Simulation summary

With r2SCAN, we obtain for the (001) GeLi surface (I4₁/amd, tetragonal) (Li-terminated, with Ge beneath) an E_surf of 0.36 J m⁻².
Calculations on the (501) Ga₃GeMgN₅ surface (C222₁, orthorhombic) with r2SCAN yield an E_surf of 2.04 J m⁻².
With r2SCAN, we obtain for the (10-12) B₆Ba₁₇HgO₁₈Sb₆ surface (P31m, trigonal) (remark: may be polar) an E_surf of 0.67 J m⁻².
Calculations on a (021) slab of dimorphite (As₄S₃) (Pnma, orthorhombic) with r²SCAN+rVV10 yield an E_surf of 0.17 J m⁻².
In experiments on the (110) surface of InAs (F-43m), the surface energy is 0.43 J/m² (single crystal, (110) face, indentation). Calculations on the (110) surface of zinc-blende InAs (F-43m) with r²SCAN+rVV10 yield an E_surf of 0.69 J m⁻².
Calculations on the (30-32) LuPtSn surface (P-62m, hexagonal) with r2SCAN yield an E_surf of 1.21 J m⁻².
With r2SCAN, we obtain for the (10-11) AlInO₆Zn₃ surface (R3m, rhombohedral) an E_surf of 1.15 J m⁻².
Calculations on the (110) La₂O₇Zr₂ surface (Fd-3m, cubic) with r²SCAN+rVV10 yield an E_surf of 1.54 J m⁻².
Calculations on the (010) InMg₁₆Sr₂ surface (Cm, monoclinic) with r2SCAN yield an E_surf of 0.73 J m⁻².
With r²SCAN+SOC, we obtain for the (110) surface of TiNb2Mo (Fm-3m) (6.8 Å film) (remark: doubtful: it includes the strain energy of another functional's geometry) an E_surf of 2.29 J m⁻².
With BLYP, we obtain for the (11-20) Br₆CrCs₂Li surface (P-3m1, trigonal) (t_film = 11.2 Å) (remark: doubtful: it includes the strain energy of another functional's geometry) an E_surf of 0.12 J m⁻².
Calculations on the (0001) IrSiTe₃ surface (P-31m, trigonal) with r²SCAN+rVV10 yield an E_surf of 0.13 J m⁻².
Calculations on the (210) surface of La6Cu5Sb8 (P2221) with r2SCAN yield an E_surf of 0.91 J m⁻².
With r2SCAN, we obtain for the (101) CoGeHf surface (Pnma, orthorhombic) (Ge-terminated, with 2 Hf beneath) an E_surf of 1.91 J m⁻².
Calculations on the (102) CoGaTc surface (I4mm, tetragonal) with r2SCAN yield an E_surf of 2.04 J m⁻².
With r²SCAN+rVV10, we obtain for the (010) B₂O₅Pb₂ surface (P1, triclinic) an E_surf of 0.65 J m⁻².
With r2SCAN, we obtain for the (010) La₃Ru surface (Pnma, orthorhombic) an E_surf of 0.69 J m⁻².
With r²SCAN+U+rVV10, we obtain for the (13-1) CsMoO₇Re surface (Cc, monoclinic) (remark: perhaps lowered by a distortion) an E_surf of 0.46 J m⁻².
With PET-OMAD-S (machine-learned potential), we obtain for the (100) surface of RbZnInAs2 (C2/m) (6.7 Å film) an E_surf of 0.34 J m⁻².
With r2SCAN, we obtain for the (116) AlPSi₂ surface (I-42d, tetragonal) an E_surf of 0.96 J m⁻².
Calculations on the (131) surface of ScGe2 (Cmcm) with r2SCAN yield an E_surf of 1.14 J m⁻².
With PBEsol, we obtain for the (100) Ba₆CaMg surface (I4/mmm, tetragonal) (t_film = 15.9 Å) an E_surf of 0.38 J m⁻².
With r2SCAN, we obtain for the (101) CuLiS₄SiSr surface (Pc, monoclinic) an E_surf of 0.49 J m⁻².
With r2SCAN, we obtain for the (010) Ag₂AlBaSe₄ surface (I222, orthorhombic) (t_film = 10.7 Å) an E_surf of 0.37 J m⁻².
Calculations on the (114) CdHg₃O₄ surface (I-42m, tetragonal) with r2SCAN yield an E_surf of 0.41 J m⁻².
Calculations on the (12-2) surface of SrAg2BiF8 (P-1) (ending in SrAg2BiF8 over SrAg2BiF8) with r2SCAN yield an E_surf of 0.47 J m⁻².
Calculations on the (100) surface of LaCoAsN (P4/nmm) (ending in LaCoAsN over LaCoAsN) with r2SCAN yield an E_surf of 1.41 J m⁻².
Calculations on the (110) Co₂₃Zr₆ surface (Fm-3m, cubic) with r2SCAN yield an E_surf of 2.44 J m⁻².
Calculations on the (130) surface of PdO2 (Pnma) with r²SCAN+rVV10 yield an E_surf of 1.42 J m⁻².
Calculations on the (001) CdK₂S₄Sn surface (I-42m, tetragonal) (t_film = 10.1 Å) with r2SCAN yield an E_surf of 0.87 J m⁻².
Calculations on the (20-1) surface of Hf2TiC2 (C2/m) with r2SCAN yield an E_surf of 1.99 J m⁻².
With r2SCAN, we obtain for the (101) FeGe₁₆O₄₈PSi₆ surface (P1, triclinic) (remark: may be polar) an E_surf of 1.25 J m⁻².